Calculated properties

CsGaGe28P4 (F-43m); HSE06; volume of the conventional unit cell (Z = 4) 3452 Å³
tetragonal Tl2CdGeS4 (I-42m, #121); r2SCAN; cell volume 403.5 Å³; number of atoms in the cell 16
hexagonal HfS2 (P6_3mc, #186); PBE+D3(BJ) (remark: doubtful); unit-cell volume 130.9 Å³; number of atoms in the cell 6
Nb2CSi (Imm2); r2SCAN+rVV10+SOC; unit cell volume (Z = 2) 105.0 Å³
cubic NaBa2TcO6 (Fm-3m, #225); r2SCAN; unit-cell volume (40 atoms) 565.6 Å³
rhombohedral BiNiO3 (R-3c, #167); r2SCAN; conventional cell volume (hexagonal axes, 30 atoms) 329.4 Å³
tetragonal V5MoC4 (P4/m, #83); SevenNet-l3i5 (machine-learned potential); unit cell volume 95.69 Å³; number of atoms in the cell 10
trigonal ScAgSe2 (P3m1, #156); PBEsol; volume of the unit cell (4 atoms) 91.76 Å³
ErNiGe (Pnma); PBE; cell volume 209.6 Å³; number of formula units Z 4
rhombohedral LiAgF2 (R-3m, #166); SevenNet-0+D3(BJ) (machine-learned potential); unit cell volume (hexagonal axes) 144.8 Å³; number of atoms in the cell 12; volume per atom 12.07 Å³
Cu4TaO4 (P2); r2SCAN; cell volume 925.2 Å³; number of atoms in the cell 72
hexagonal CaPd3Cu2 (P6/mmm, #191); r2SCAN; volume of the conventional unit cell 100.8 Å³; number of formula units Z 1
monoclinic LiGdO2 (P2_1/c, #14); r2SCAN; volume of the unit cell 217.6 Å³; number of formula units Z 4; volume per atom 13.60 Å³
orthorhombic CaAg2 (Imma, #74); MACE-MPA-0 (machine-learned potential); cell volume 287.9 Å³; number of formula units Z 4
orthorhombic Ti2W5 (Fmmm, #69); PET-OMAD-S (machine-learned potential); volume of the conventional unit cell (28 atoms) 439.2 Å³; volume per atom 15.69 Å³
monoclinic Y2GaAlN4 (P2/m, #10); PBEsol; conventional cell volume 92.45 Å³; number of formula units Z 1
tetragonal Sc5Ru4Ga (P4/mmm, #123); PBEsol; unit cell volume 163.6 Å³; number of formula units Z 1
orthorhombic Ca2PdPt2 (Immm, #71); r2SCAN; cell volume V (10 atoms) 208.7 Å³
rhombohedral Li2TlBiBr6 (R-3, #148); r2SCAN+rVV10; unit cell volume (hexagonal axes) 975.9 Å³; number of atoms in the cell 30
tetragonal Ca2FeO3Br (P4/nmm, #129); r2SCAN; unit cell volume (14 atoms) 220.5 Å³
cubic WMo (Fd-3m, #227); r2SCAN; unit cell volume 252.5 Å³; number of formula units Z 8
rhombohedral GeSi3 (R3m, #160); GFN1-xTB (tight binding); cell volume (hexagonal axes) 540.3 Å³; number of atoms in the cell 24
tetragonal La2Rh2Ga (P4/mbm, #127); r2SCAN; cell volume V 221.1 Å³; number of formula units Z 2
cubic Ir3Pt (Pm-3m, #221); PET-OMAD-S (machine-learned potential); unit cell volume 57.01 Å³; number of formula units Z 1